Simulation summary

| Compound | Space group | System | Method | Remark | Surface energy [J/m²] |
|---|---|---|---|---|---|
| ScPd2Ga | Fm-3m | (100) surface, ending in half a plane of Pd over ScGa | DFT-r2SCAN | - | 1.59 |
| β-TaON(11-1) | - | - | DFT-r2SCAN | - | 1.44 |
| G-phase Al16Co7Ti6(210) | - | - | DFT-r2SCAN | - | 2.16 |
| cubic CsSnCl3 | Pm-3m | (210) surface | r2SCAN+rVV10 | perhaps lowered by a distortion | 0.17 |
| Bi2SrO6(2-1-12) | P-31m, #162 | - | DFT-r2SCAN | - | 0.83 |
| ordered In0.2Al0.8P(211) | I-4, #82 | - | r2SCAN+rVV10 | - | 1.32 |
| ZrTa4N6 | P6322 | (11-23) surface | DFT-r2SCAN | - | 2.46 |
| Al11Se16 | P-4m2 | (211) surface | DFT-r2SCAN | - | 0.34 |
| Bi3TiNd(010) | Pbcm, #57 | - | r2SCAN+rVV10 | - | 0.78 |
| 8H-ZnS(21-30) | - | top layer a half-occupied layer of Zn2S2, then Zn3S3 | DFT-r2SCAN | - | 0.67 |
| AlCo3Y3(100) | Cmcm, #63 | top layer AlCo3Y3, then AlCo3Y3 | DFT-r2SCAN | - | 1.46 |
| RhAl7Cu8O16(01-12) | R-3m, #166 | - | DFT-r2SCAN | - | 1.10 |